Formula & Symmetry & Case & Theory & Remark & Result \\
\hline
rock-salt MgO & - & Mg-site Li complexed with an O monovacancy & r2SCAN meta-GGA & - & transition level above valence band (+1/0) 2.43 eV; transition level above valence band (0/-1) 3.77 eV \\
CaGeO3 wollastonite & No. 2 & O-site N, 2i site at (0.26, 0.32, 0.27) & HSE06 hybrid DFT & - & transition level above valence band (+3/+2) 0.38 eV; transition level below conduction band (+3/+2) 5.11 eV; transition level above valence band (0/-1) 2.81 eV; transition level below conduction band (0/-1) 2.68 eV \\
CaMgSi2O6 & C2/c & interstitial H & HSE06 hybrid DFT & - & transition level above valence band (+1/-1) 4.04 eV; transition level below conduction band (+1/-1) 2.46 eV \\
BaBi2B4O10 & P21/c & N on O's site, site 4e at 0.13 0.66 0.4 & r²SCAN with HSE06 band edges & further charges may be stable & transition level above valence band (0/-1) 1.82 eV; transition level below conduction band (0/-1) 2.88 eV \\
AlLaO3 & No. 63 & La monovacancy, at (0, 0, 0), Wyckoff 4a & r²SCAN with HSE06 band edges & - & transition level above valence band (-2/-3) 2.40 eV; transition level below conduction band (-2/-3) 3.68 eV \\
Sc2C3N6 & No. 167 & N monovacancy & r²SCAN with HSE06 band edges & further charges may be stable & transition level above valence band (+1/0) 3.52 eV; transition level below conduction band (+1/0) 1.15 eV; transition level above valence band (0/-1) 3.89 eV; transition level below conduction band (0/-1) 0.78 eV \\
ordered PbZr0.5Ti0.5O3 & No. 99 & Ti-site Al & r²SCAN with HSE06 band edges & further charges may be stable & transition level above valence band (0/-1) 0.42 eV; transition level below conduction band (0/-1) 3.05 eV \\
Al2SnB2O6F2 & No. 141 & Sn-site Sb & r²SCAN with HSE06 band edges & further charges may be stable & transition level above valence band (-2/-3) 4.90 eV; transition level below conduction band (-2/-3) 0.43 eV \\
ordered Hf0.5Zr0.5O2 & No. 7 & Hf-site Si complexed with Hf-site Si, ordered alloy phase & PBE0 & - & transition level above valence band (+1/0) 1.60 eV \\
CdSbS2Cl & No. 62 & Sb antisite on the Cd site & r²SCAN with HSE06 band edges & further charges may be stable & transition level above valence band (+3/+1) 0.43 eV; transition level below conduction band (+3/+1) 1.98 eV \\
tetragonal SrTiO3 & I4/mcm & Cl on O's site, site 4a at 0 0 0.25 & r²SCAN with HSE06 band edges & further charges may be stable; By its imaginary polar vibration the perfect crystal would distort at 0 K, and these numbers are for the undistorted form & transition level above valence band (+1/0) 3.38 eV; transition level below conduction band (+1/0) 0.00 eV \\
MgHg2S3 & Cmc21 & Hg on S's site & DD-RSH-CAM & - & transition level above valence band (+2/+1) 2.13 eV; transition level below conduction band (+2/+1) 0.08 eV; transition level above valence band (+1/0) 2.13 eV; transition level below conduction band (+1/0) 0.08 eV \\
CsK2Sb & Fm-3m & interstitial K & HSE06 hybrid DFT & - & transition level above valence band (+1/0) 1.76 eV; transition level below conduction band (+1/0) 0.01 eV \\
InZn3CuS5 & No. 1 & S-site F, at (0.37, 0.2, 0.4), Wyckoff 1a & HSE06 hybrid DFT & - & transition level above valence band (+1/0) 2.14 eV; transition level below conduction band (+1/0) 0.03 eV \\
Bi2Si3O9 & No. 176 & Si self-interstitial & HSE06 hybrid DFT & - & transition level above valence band (+4/+3) 2.77 eV; transition level below conduction band (+4/+3) 2.32 eV; transition level above valence band (+3/+2) 2.82 eV; transition level below conduction band (+3/+2) 2.26 eV; transition level above valence band (+2/+1) 3.32 eV; transition level below conduction band (+2/+1) 1.77 eV \\
La3SbS6 & No. 36 & Sb-site Sn & HSE06 hybrid DFT & - & transition level above valence band (+1/-1) 0.98 eV; transition level below conduction band (+1/-1) 1.01 eV \\
Mg5B3O9F & No. 62 & F antisite on the O site, Wyckoff 8d, x = 0.01, y = 0.14, z = 0.81 & HSE06 hybrid DFT & - & transition level above valence band (+1/-1) 5.03 eV; transition level below conduction band (+1/-1) 2.24 eV \\
PbAs2O6 & No. 162 & As monovacancy & r²SCAN with HSE06 band edges & - & transition level above valence band (+1/0) 0.18 eV; transition level below conduction band (+1/0) 3.67 eV; transition level above valence band (0/-1) 0.86 eV; transition level below conduction band (0/-1) 3.00 eV; transition level above valence band (-1/-2) 1.41 eV; transition level below conduction band (-1/-2) 2.45 eV \\
Ba2InSbSe5 & Cmc21 & N on Se's site, site 4a at 0 0.28 0.03 & r²SCAN+rVV10 with HSE06 band edges & further charges may be stable; By its imaginary polar vibration the perfect crystal would distort at 0 K, and these numbers are for the undistorted form & transition level above valence band (+1/-1) 0.24 eV; transition level below conduction band (+1/-1) 1.23 eV \\
BaB2Se4 & No. 9 & Se-site Br, at (0.1, 0.22, 0.53), Wyckoff 4a & HSE06 hybrid DFT & - & transition level above valence band (+1/0) 2.31 eV; transition level below conduction band (+1/0) 0.62 eV; transition level above valence band (0/-1) 2.82 eV; transition level below conduction band (0/-1) 0.10 eV \\
LiCa2C3H & No. 127 & C-site P, 4g site at (0.36, 0.86, 0) & r²SCAN with HSE06 band edges & - & transition level above valence band (+1/-1) 0.79 eV; transition level below conduction band (+1/-1) 1.21 eV \\
ordered In0.875Al0.125P & No. 216 & In monovacancy, at (0, 0, 0), Wyckoff 4a & r²SCAN+rVV10 with HSE06 band edges & further charges may be stable & transition level above valence band (+1/-3) 1.22 eV; transition level below conduction band (+1/-3) 0.48 eV \\
AsS2 & No. 4 & S-site Se, at (0.4, 0.82, 0.25), Wyckoff 2a & r²SCAN+rVV10 with HSE06 band edges & - & transition level above valence band (0/-2) 1.82 eV; transition level below conduction band (0/-2) 0.24 eV \\
In2Te3 & I41md & I on Te's site, site 4a at 0 0 0.61 & HSE06 hybrid DFT & further charges may be stable & transition level above valence band (+1/-1) 1.23 eV; transition level below conduction band (+1/-1) 0.68 eV \\
β-Ga2O3 & C2/m & C on O's site next to S on O's site & HSE06 hybrid DFT & C_O–S_O(+6) may not be converged; C_O–S_O(+4) may not be converged; the host may rearrange around C_O–S_O(+4); the host may rearrange around C_O–S_O(+6) & transition level above valence band (+6/+4) 1.40 eV; transition level below conduction band (+6/+4) 2.78 eV \\
amorphous Si4O5N2 & - & In on Si's site, mean over sites & r2SCAN meta-GGA & the same calculation in HSE06 failed its lab check in oxides; a learned potential made the glass & transition level above valence band (0/-1) 0.57 eV; transition level above valence band (-1/-2) 4.55 eV \\
BaP3 & C2/m & Se on P's site, site 8j at 0.08 0.27 0.71 & r²SCAN+rVV10 with HSE06 band edges & - & transition level above valence band (+1/0) 0.93 eV; transition level below conduction band (+1/0) 0.24 eV; transition level above valence band (0/-1) 1.01 eV; transition level below conduction band (0/-1) 0.16 eV \\
ordered BeSn0.5Ge0.5P2 & No. 82 & Ge-site Al & HSE06 hybrid DFT & - & transition level above valence band (0/-1) 0.04 eV; transition level below conduction band (0/-1) 1.59 eV \\
ZnSiAsP & No. 24 & As-site C & r²SCAN with HSE06 band edges & - & transition level above valence band (0/-1) 0.04 eV; transition level below conduction band (0/-1) 1.78 eV \\
4H-SiC & - & C antisite on the Si site complexed with a Si monovacancy & HSE06 hybrid DFT & C_Si–v_Si(+1) can rearrange into a lower defect; C_Si–v_Si can rearrange into a lower defect & transition level above valence band (+1/0) 0.40 eV; transition level below conduction band (+1/0) 2.74 eV \\
BaTe3 & No. 113 & Te-site F, 4e site (0.2, 0.7, 0.5) & DD-RSH-CAM & - & transition level above valence band (+1/0) 0.46 eV; transition level below conduction band (+1/0) 1.02 eV; transition level above valence band (0/-1) 0.57 eV; transition level below conduction band (0/-1) 0.90 eV \\
ordered Ga1.5Al0.5O3 & No. 148 & Ga monovacancy, 6c site (0, 0, 0.32) & HSE06 hybrid DFT & - & transition level above valence band (-2/-3) 1.93 eV; transition level below conduction band (-2/-3) 3.36 eV \\